First-principles data

When P63/mmc C(0001) on F-43m CuI(110) is calculated with r2SCAN+rVV10 with HSE06 band edges (remark: this method failed a lab check: a barrier's change between two metals on one substrate), the electron barrier is 1.39 eV and the hole barrier is 1.17 eV.

We ran r2SCAN+rVV10 with HSE06 band edges on the hexagonal Cr₂AlC(0001)/orthorhombic Sr₃P₄(010) contact (remark: this method failed a lab check: a barrier's change between two metals on one substrate) and found that its electron barrier is 0.85 eV and its hole barrier is 0.65 eV.

When 1L MoSe₂ on an Au(110) electrode is calculated with r2SCAN+rVV10 with HSE06 band edges (remark: this method failed a lab check: a barrier's change between two contacts, against spectra), the electron barrier is 0.570 eV and the hole barrier is 1.24 eV.

When GaN(0001) contacted by TiH₂ is calculated with r2SCAN with HSE06 band edges (remark: this method failed its lab check), the electron barrier is 1.87 eV and the hole barrier is 1.29 eV.